Calculated properties

SrIn2As2 in P63/mmc, start: HSE06; G0W0 from HSE06; minimum direct G0W0 band gap (HSE06 starting point): 0.43 eV; difference between the lowest direct and fundamental band gaps (E$_{dir}$ − E$_g$) from G₀W₀ on top of HSE06: 0.00 eV